DFT results

Within r2SCAN+D3, Mg(ClO4)2·6H2O (Pmn21) is found to have a unit cell volume (Z = 2) of 534.2 Å³.

Within HSE06, Be₂SiGeP₃Sb (P1) is found to have a unit cell volume of 149.4 Å³ and a number of atoms in the cell of 8.

Within r2SCAN, FeCoIr2Be2Si2 (P-4m2) is found to have a conventional cell volume (Z = 1) of 85.60 Å³.

Within PET-OMat-S (machine-learned potential), PdAgAuIn (P3m1) is found to have a volume of the conventional unit cell of 74.94 Å³ and a number of atoms in the cell of 4.

Mg₂FeH₆ (magnesium iron hydride) (Fm-3m) was studied in LDA, where its conventional cell volume (36 atoms) equals 246.6 Å³.

Ta₁₁PtSi₂₄ (C2) was studied in r2SCAN, where its unit cell volume (Z = 2) equals 1033 Å³.

Within r2SCAN, SrP (P-62m) is found to have a unit cell volume of 341.9 Å³ and a number of atoms in the cell of 12.

Hg₂AsF (P-6m2) was studied in PBE, where its cell volume equals 98.54 Å³ and its number of atoms in the cell equals 4.